ordered Rb3Au2Br0.5Cl0.5 in #139 / HSE06 / volume of the conventional unit cell: 863.3 Å³ / number of atoms in the cell: 24
SrCa3Te4 in Cmmm / r²SCAN+rVV10 / conventional cell volume: 531.5 Å³ / number of formula units Z: 2
WTi3O8 in #21 / PBE / cell volume: 289.5 Å³ / number of atoms in the cell: 24
NH4TlGe2Cl6 in #4 / r²SCAN+rVV10 / unit-cell volume (Z = 2): 574.6 Å³
Si5S6 in #12 / PBEsol / unit-cell volume: 372.2 Å³ / number of atoms in the cell: 22
CrB in #63 / HSE12s / unit-cell volume: 63.70 Å³ / number of formula units Z: 4
ordered In0.25Ga0.5Al0.25As in #38 / r2SCAN / unit cell volume (16 atoms): 386.6 Å³
ordered Hg0.5Cd0.5S0.5Te0.5 in #156 / SevenNet-l3i5 (machine-learned potential) / volume of the unit cell (4 atoms): 126.0 Å³
Mn2TaS4 in #12 / SevenNet-0 (machine-learned potential) / unit cell volume (Z = 2): 219.9 Å³ / volume per atom: 15.70 Å³
HfNbCN in #51 / OFR2 / conventional cell volume: 90.98 Å³ / number of formula units Z: 2 / volume per atom: 11.37 Å³
Al3BP4 in #215 / PBEsol / cell volume (8 atoms): 143.7 Å³
GaAl4As5 in Cm / r2SCAN / unit cell volume: 457.2 Å³ / number of atoms in the cell: 20 / volume per atom: 22.86 Å³
GaInSb2 in C222 / PBEsol / cell volume: 198.5 Å³ / number of formula units Z: 2
P5N5Br10 in #1 / r²SCAN+rVV10 / cell volume: 519.4 Å³ / number of atoms in the cell: 20 / volume per atom: 25.97 Å³
SrAg8Ga4 in #139 / r2SCAN / cell volume: 497.1 Å³ / number of atoms in the cell: 26 / volume per atom: 19.12 Å³
Rb3KZn2Pb2 in Pm / HSE06 / volume of the unit cell: 325.3 Å³ / number of formula units Z: 1
rock-salt PbSe in #225 / PBEsol / volume of the conventional unit cell: 226.2 Å³ / number of atoms in the cell: 8
ZrGe in Pnma / PBE / unit cell volume: 151.5 Å³ / number of atoms in the cell: 8 / volume per atom: 18.94 Å³
PtGeO4 in #43 / r2SCAN / volume of the conventional unit cell (Z = 8): 484.8 Å³
Se3S in C2 / r²SCAN+rVV10 / conventional cell volume: 631.2 Å³ / number of formula units Z: 6
LiCaBr3 in #161 / PBEsol / cell volume V (hexagonal axes): 807.7 Å³ / number of formula units Z: 6
NaCl-type HgS / LDA / unit cell volume: 158.8 Å³ / number of formula units Z: 4 / volume per atom: 19.86 Å³
LaTiVO6 in #2 / r²SCAN+rVV10 / unit-cell volume: 913.0 Å³ / number of atoms in the cell: 72 / volume per atom: 12.68 Å³
K2Mn3S4 in #21 / PBE / unit cell volume: 408.6 Å³ / number of atoms in the cell: 18 / volume per atom: 22.70 Å³
AmReH9 in #194 / r2SCAN / conventional cell volume (22 atoms): 188.3 Å³ / volume per atom: 8.560 Å³
Li3TaSe4 in #215 / PET-OMat-S (machine-learned potential) / volume of the unit cell: 250.8 Å³ / number of atoms in the cell: 8
AlGeTe3 in R-3 / r²SCAN+rVV10 / conventional cell volume (hexagonal axes, Z = 6): 885.0 Å³ / volume per atom: 29.50 Å³
brannerite-type CuV2O6 in #12 / r²SCAN+U / volume of the conventional unit cell: 198.0 Å³ / number of atoms in the cell: 18 / volume per atom: 11.00 Å³
CoCu in #166 / EAM (force field) / volume of the unit cell (hexagonal axes): 68.64 Å³ / number of formula units Z: 3
Li2MoP5O15 in #11 / r²SCAN+U+rVV10 / unit cell volume: 582.8 Å³ / number of atoms in the cell: 46
Ni4CuSn5 in #83 / PBEsol / cell volume V: 162.9 Å³ / number of atoms in the cell: 10
BaInSnH in #156 / PBE0+SOC / volume of the conventional unit cell (4 atoms): 106.6 Å³